{"compound": "LaScIr2Ga2", "space_group": "P-3m1", "method": "r²SCAN", "real relative permittivity (n² − k²) at 633 nm": -1.7, "imaginary part of the dielectric constant at a wavelength of 633 nm": 22}
{"compound": "Sc₆Pt₂In", "space_group": "Immm", "method": "r²SCAN", "real relative permittivity (n² − k²) at 633 nm": -3.5, "imaginary part of the dielectric constant at a wavelength of 633 nm": 17}
{"compound": "TiMo₅", "space_group": "Cmmm", "method": "r²SCAN", "real relative permittivity (n² − k²) at 633 nm": -2.8, "imaginary part of the dielectric constant at a wavelength of 633 nm": 30}
{"compound": "In₃Te", "space_group": "Imm2", "method": "r2SCAN+rVV10", "real relative permittivity (n² − k²) at 633 nm": 1.2, "imaginary part of the dielectric constant at a wavelength of 633 nm": 44}
{"compound": "Y₅Ge₂Sb₂", "space_group": "Cmce", "method": "r2SCAN+rVV10", "real relative permittivity (n² − k²) at 633 nm": 7.1, "imaginary part of the dielectric constant at a wavelength of 633 nm": 16}
{"compound": "Y₃Mg₃IrCuAl", "space_group": "P6̄", "method": "r²SCAN", "real relative permittivity (n² − k²) at 633 nm": -7.6, "imaginary part of the dielectric constant at a wavelength of 633 nm": 20}
{"compound": "TiRu₅Ga₄", "space_group": "P4/mmm", "method": "r²SCAN", "real relative permittivity (n² − k²) at 633 nm": 6.1, "imaginary part of the dielectric constant at a wavelength of 633 nm": 11}
{"compound": "Hf₅ZnIn₄", "space_group": "P4/mmm", "method": "r²SCAN", "real relative permittivity (n² − k²) at 633 nm": 4.6, "imaginary part of the dielectric constant at a wavelength of 633 nm": 17}
{"compound": "La₂Mg₅Zn₁₂", "space_group": "R3̄m", "method": "r²SCAN", "real relative permittivity (n² − k²) at 633 nm": -14, "imaginary part of the dielectric constant at a wavelength of 633 nm": 32}